First-principles data

| crystal | space group | method | remark | result |
|---|---|---|---|---|
| ordered Ga0.5Al0.5Te | P-6m2, No. 187 | HSE06 + SOC | - | undoped conductivity over relaxation time (a, 600 K) 0.00012 ×10¹⁸ per Ω m s; undoped conductivity over relaxation time (a, 900 K) 0.0073 ×10¹⁸ per Ω m s; undoped conductivity over relaxation time (c, 600 K) 0.00019 ×10¹⁸ per Ω m s; undoped conductivity over relaxation time (c, 900 K) 0.011 ×10¹⁸ per Ω m s |
| RhSbAs | P21/c, No. 14 | r²SCAN + SOC | The undoped crystal's own electrons and holes change the coefficient by 10 μV/K or more up to 10¹⁹ per cm³ at 600 K and up to 10²⁰ at 900 K, and the second set's often at heavier doping and lower temperature too. Those values hang on the gap, and on giving electrons and holes the same relaxation time. r2SCAN usually makes a gap too narrow. HSE06 gives these bands a gap of 0.59 eV | undoped conductivity over relaxation time (300 K) 0.0019 ×10¹⁸ per Ω m s; undoped conductivity over relaxation time (600 K) 0.27 ×10¹⁸ per Ω m s; undoped conductivity over relaxation time (900 K) 1.9 ×10¹⁸ per Ω m s |
| SrLa2Ta2N6 | I4/mmm | r²SCAN + SOC | The undoped crystal's own electrons and holes change the coefficient by 10 μV/K or more up to 10¹⁹ per cm³ at 600 K and up to 10²⁰ at 900 K, and the second set's often at heavier doping and lower temperature too. Those values, of which some even have their sign reversed, hang on the gap, and on giving electrons and holes the same relaxation time. r2SCAN usually makes a gap too narrow. HSE06 gives these bands a gap of 0.84 eV | undoped conductivity over relaxation time (a, 300 K) 0.0062 ×10¹⁸ per Ω m s; undoped conductivity over relaxation time (a, 600 K) 0.46 ×10¹⁸ per Ω m s; undoped conductivity over relaxation time (a, 900 K) 2.4 ×10¹⁸ per Ω m s; undoped conductivity over relaxation time (c, 300 K) 2.2e-05 ×10¹⁸ per Ω m s; undoped conductivity over relaxation time (c, 600 K) 0.0029 ×10¹⁸ per Ω m s; undoped conductivity over relaxation time (c, 900 K) 0.023 ×10¹⁸ per Ω m s |
| γ-tin nitride | - | r²SCAN + SOC | The undoped crystal's own electrons and holes change the coefficient by 10 μV/K or more up to 10¹⁹ per cm³ at 900 K, and the second set's often at heavier doping and lower temperature too. Those values, of which some even have their sign reversed, hang on the gap, and on giving electrons and holes the same relaxation time. r2SCAN usually makes a gap too narrow. HSE06 gives these bands a gap of 1.64 eV | undoped conductivity over relaxation time (600 K) 0.0032 ×10¹⁸ per Ω m s; undoped conductivity over relaxation time (900 K) 0.098 ×10¹⁸ per Ω m s |
| HoAgPb | P63mc | r²SCAN + SOC | The undoped crystal's own electrons and holes change the coefficient by 10 μV/K or more up to 10²⁰ per cm³ at 300 K, up to 10²¹ at 600 K and up to 10²¹ at 900 K, and the second set's often at heavier doping and lower temperature too. Those values, of which some even have their sign reversed, hang on the overlap, and on giving electrons and holes the same relaxation time. r2SCAN can close a real gap | undoped conductivity over relaxation time (a, 300 K) 84 ×10¹⁸ per Ω m s; undoped conductivity over relaxation time (a, 600 K) 83 ×10¹⁸ per Ω m s; undoped conductivity over relaxation time (a, 900 K) 84 ×10¹⁸ per Ω m s; undoped conductivity over relaxation time (c, 300 K) 32 ×10¹⁸ per Ω m s; undoped conductivity over relaxation time (c, 600 K) 33 ×10¹⁸ per Ω m s; undoped conductivity over relaxation time (c, 900 K) 36 ×10¹⁸ per Ω m s |
| BaSr2CaSb2O | I4mm, No. 107 | HSE06 + SOC | - | undoped conductivity over relaxation time (a, 600 K) 2.5e-05 ×10¹⁸ per Ω m s; undoped conductivity over relaxation time (a, 900 K) 0.0026 ×10¹⁸ per Ω m s; undoped conductivity over relaxation time (c, 600 K) 2.9e-06 ×10¹⁸ per Ω m s; undoped conductivity over relaxation time (c, 900 K) 0.00032 ×10¹⁸ per Ω m s |
| Cu2GaBSe4 | I-4 | r²SCAN + SOC | - | undoped conductivity over relaxation time (900 K) 0.0026 ×10¹⁸ per Ω m s |
| Rh8Zn5B4 | Cmmm | r²SCAN + SOC | The undoped crystal's own electrons and holes change the coefficient by 10 μV/K or more up to 10²¹ per cm³ at 300 K, up to 10²¹ at 600 K and up to 10²¹ at 900 K, and the second set's often at heavier doping and lower temperature too. Those values hang on the overlap, and on giving electrons and holes the same relaxation time. r2SCAN can close a real gap | undoped conductivity over relaxation time (300 K) 300 ×10¹⁸ per Ω m s; undoped conductivity over relaxation time (600 K) 300 ×10¹⁸ per Ω m s; undoped conductivity over relaxation time (900 K) 300 ×10¹⁸ per Ω m s |
| ordered Hg0.5Zn0.5S | Cm, No. 8 | r²SCAN + SOC | The undoped crystal's own electrons and holes change the coefficient by 10 μV/K or more up to 10¹⁸ per cm³ at 900 K, and the second set's often at heavier doping and lower temperature too. Those values hang on the gap, and on giving electrons and holes the same relaxation time. r2SCAN usually makes a gap too narrow. HSE06 gives these bands a gap of 1.52 eV | undoped conductivity over relaxation time (best conducting, 600 K) 0.00078 ×10¹⁸ per Ω m s; undoped conductivity over relaxation time (best conducting, 900 K) 0.026 ×10¹⁸ per Ω m s; undoped conductivity over relaxation time (second, 600 K) 0.00068 ×10¹⁸ per Ω m s; undoped conductivity over relaxation time (second, 900 K) 0.024 ×10¹⁸ per Ω m s; undoped conductivity over relaxation time (third, 600 K) 0.00062 ×10¹⁸ per Ω m s; undoped conductivity over relaxation time (third, 900 K) 0.022 ×10¹⁸ per Ω m s |
| Ba3Bi2TeO9 | P-3c1 | r²SCAN + SOC | - | undoped conductivity over relaxation time (a, 900 K) 0.00017 ×10¹⁸ per Ω m s; undoped conductivity over relaxation time (c, 900 K) 0.00012 ×10¹⁸ per Ω m s |
| BaSrGaGeN | P21/m, No. 11 | r²SCAN + SOC | The undoped crystal's own electrons and holes change the coefficient by 10 μV/K or more up to 10¹⁹ per cm³ at 300 K, up to 10²⁰ at 600 K and up to 10²⁰ at 900 K, and the second set's often at heavier doping and lower temperature too. Those values hang on the gap, and on giving electrons and holes the same relaxation time. r2SCAN usually makes a gap too narrow. HSE06 gives these bands a gap of 0.37 eV | undoped conductivity over relaxation time (300 K) 0.47 ×10¹⁸ per Ω m s; undoped conductivity over relaxation time (600 K) 3.2 ×10¹⁸ per Ω m s; undoped conductivity over relaxation time (900 K) 7.5 ×10¹⁸ per Ω m s |
| K2PtAs2 | Cmcm, No. 63 | r²SCAN + SOC | The undoped crystal's own electrons and holes change the coefficient by 10 μV/K or more up to 10¹⁸ per cm³ at 300 K, up to 10²⁰ at 600 K and up to 10²⁰ at 900 K, and the second set's often at heavier doping and lower temperature too. Those values hang on the gap, and on giving electrons and holes the same relaxation time. r2SCAN usually makes a gap too narrow. HSE06 gives these bands a gap of 0.86 eV | undoped conductivity over relaxation time (300 K) 0.023 ×10¹⁸ per Ω m s; undoped conductivity over relaxation time (600 K) 1.4 ×10¹⁸ per Ω m s; undoped conductivity over relaxation time (900 K) 5.8 ×10¹⁸ per Ω m s |
| Na2AgSb | Cmcm, No. 63 | r²SCAN + SOC | The undoped crystal's own electrons and holes change the coefficient by 10 μV/K or more up to 10¹⁸ per cm³ at 900 K, and the second set's often at heavier doping and lower temperature too. Those values hang on the gap, and on giving electrons and holes the same relaxation time. r2SCAN usually makes a gap too narrow. HSE06 gives these bands a gap of 0.99 eV | undoped conductivity over relaxation time (a, 600 K) 0.0012 ×10¹⁸ per Ω m s; undoped conductivity over relaxation time (a, 900 K) 0.033 ×10¹⁸ per Ω m s; undoped conductivity over relaxation time (b, 600 K) 0.0014 ×10¹⁸ per Ω m s; undoped conductivity over relaxation time (b, 900 K) 0.048 ×10¹⁸ per Ω m s; undoped conductivity over relaxation time (c, 600 K) 0.0023 ×10¹⁸ per Ω m s; undoped conductivity over relaxation time (c, 900 K) 0.079 ×10¹⁸ per Ω m s |
| TlTbSe2 | R-3m | r²SCAN + SOC | - | undoped conductivity over relaxation time (a, 900 K) 0.0015 ×10¹⁸ per Ω m s; undoped conductivity over relaxation time (c, 900 K) 0.0023 ×10¹⁸ per Ω m s |
| Na2AuSb | Cmcm, No. 63 | r²SCAN + SOC | The undoped crystal's own electrons and holes change the coefficient by 10 μV/K or more up to 10¹⁹ per cm³ at 600 K and up to 10¹⁹ at 900 K, and the second set's often at heavier doping and lower temperature too. Those values, of which some even have their sign reversed, hang on the gap, and on giving electrons and holes the same relaxation time. r2SCAN usually makes a gap too narrow. HSE06 gives these bands a gap of 0.53 eV | undoped conductivity over relaxation time (300 K) 0.0017 ×10¹⁸ per Ω m s; undoped conductivity over relaxation time (600 K) 0.21 ×10¹⁸ per Ω m s; undoped conductivity over relaxation time (900 K) 1.4 ×10¹⁸ per Ω m s |
| ordered Sn0.75Ge0.25Te | R3m, No. 160 | r²SCAN + SOC | The undoped crystal's own electrons and holes change the coefficient by 10 μV/K or more up to 10¹⁸ per cm³ at 300 K, up to 10¹⁹ at 600 K and up to 10¹⁹ at 900 K, and the second set's often at heavier doping and lower temperature too. Those values hang on the gap, and on giving electrons and holes the same relaxation time. r2SCAN usually makes a gap too narrow. HSE06 gives these bands a gap of 0.17 eV | undoped conductivity over relaxation time (a, 300 K) 0.074 ×10¹⁸ per Ω m s; undoped conductivity over relaxation time (a, 600 K) 0.66 ×10¹⁸ per Ω m s; undoped conductivity over relaxation time (a, 900 K) 2.6 ×10¹⁸ per Ω m s; undoped conductivity over relaxation time (c, 300 K) 0.17 ×10¹⁸ per Ω m s; undoped conductivity over relaxation time (c, 600 K) 1.2 ×10¹⁸ per Ω m s; undoped conductivity over relaxation time (c, 900 K) 3.3 ×10¹⁸ per Ω m s |
| Ca6AlN5 | P63/mcm, No. 193 | r²SCAN + SOC | The undoped crystal's own electrons and holes change the coefficient by 10 μV/K or more up to 10¹⁹ per cm³ at 900 K, and the second set's often at heavier doping and lower temperature too. Those values, of which some even have their sign reversed, hang on the gap, and on giving electrons and holes the same relaxation time. r2SCAN usually makes a gap too narrow | undoped conductivity over relaxation time (600 K) 0.0010 ×10¹⁸ per Ω m s; undoped conductivity over relaxation time (900 K) 0.040 ×10¹⁸ per Ω m s |
| As5Te7I | Cm, No. 8 | HSE06 + SOC | - | undoped conductivity over relaxation time (best conducting, 300 K) 0.00011 ×10¹⁸ per Ω m s; undoped conductivity over relaxation time (best conducting, 600 K) 0.095 ×10¹⁸ per Ω m s; undoped conductivity over relaxation time (best conducting, 900 K) 1.0 ×10¹⁸ per Ω m s; undoped conductivity over relaxation time (second, 300 K) 4.1e-05 ×10¹⁸ per Ω m s; undoped conductivity over relaxation time (second, 600 K) 0.024 ×10¹⁸ per Ω m s; undoped conductivity over relaxation time (second, 900 K) 0.23 ×10¹⁸ per Ω m s |
| Cu2CdSnSe2S2 | Fmm2, No. 42 | r²SCAN + SOC | The undoped crystal's own electrons and holes change the coefficient by 10 μV/K or more up to 10¹⁸ per cm³ at 300 K, up to 10¹⁹ at 600 K and up to 10²⁰ at 900 K, and the second set's often at heavier doping and lower temperature too. Those values, of which some even have their sign reversed, hang on the gap, and on giving electrons and holes the same relaxation time. r2SCAN usually makes a gap too narrow. HSE06 gives these bands a gap of 0.82 eV | undoped conductivity over relaxation time (300 K) 0.047 ×10¹⁸ per Ω m s; undoped conductivity over relaxation time (600 K) 0.64 ×10¹⁸ per Ω m s; undoped conductivity over relaxation time (900 K) 1.9 ×10¹⁸ per Ω m s |
| AgHg2BSe4 | I-4 | r²SCAN + SOC | The undoped crystal's own electrons and holes change the coefficient by 10 μV/K or more up to 10¹⁸ per cm³ at 300 K, up to 10¹⁹ at 600 K and up to 10²⁰ at 900 K, and the second set's often at heavier doping and lower temperature too. Those values, of which some even have their sign reversed, hang on the gap, and on giving electrons and holes the same relaxation time. r2SCAN usually makes a gap too narrow. HSE06 gives these bands a gap of 0.59 eV | undoped conductivity over relaxation time (a, 300 K) 0.18 ×10¹⁸ per Ω m s; undoped conductivity over relaxation time (a, 600 K) 1.0 ×10¹⁸ per Ω m s; undoped conductivity over relaxation time (a, 900 K) 2.4 ×10¹⁸ per Ω m s; undoped conductivity over relaxation time (c, 300 K) 0.084 ×10¹⁸ per Ω m s; undoped conductivity over relaxation time (c, 600 K) 0.53 ×10¹⁸ per Ω m s; undoped conductivity over relaxation time (c, 900 K) 1.4 ×10¹⁸ per Ω m s |
| Nb2Ru3Ge2 | R3m, No. 160 | HSE06 + SOC | - | undoped conductivity over relaxation time (a, 600 K) 0.011 ×10¹⁸ per Ω m s; undoped conductivity over relaxation time (a, 900 K) 0.19 ×10¹⁸ per Ω m s; undoped conductivity over relaxation time (c, 600 K) 0.0099 ×10¹⁸ per Ω m s; undoped conductivity over relaxation time (c, 900 K) 0.17 ×10¹⁸ per Ω m s |
| IrBiAs | P21/c | HSE06 + SOC | - | undoped conductivity over relaxation time (300 K) 0.0031 ×10¹⁸ per Ω m s; undoped conductivity over relaxation time (600 K) 0.24 ×10¹⁸ per Ω m s; undoped conductivity over relaxation time (900 K) 1.3 ×10¹⁸ per Ω m s |
| Zn2Si2AsP3 | C2, No. 5 | HSE06 + SOC | - | undoped conductivity over relaxation time (best conducting, 900 K) 6.9e-05 ×10¹⁸ per Ω m s; undoped conductivity over relaxation time (second, 900 K) 6.2e-05 ×10¹⁸ per Ω m s; undoped conductivity over relaxation time (third, 900 K) 5.8e-05 ×10¹⁸ per Ω m s |
| Zr2Ni2GaBi | I-42d, No. 122 | HSE06 + SOC | - | undoped conductivity over relaxation time (300 K) 2.6e-05 ×10¹⁸ per Ω m s; undoped conductivity over relaxation time (600 K) 0.031 ×10¹⁸ per Ω m s; undoped conductivity over relaxation time (900 K) 0.43 ×10¹⁸ per Ω m s |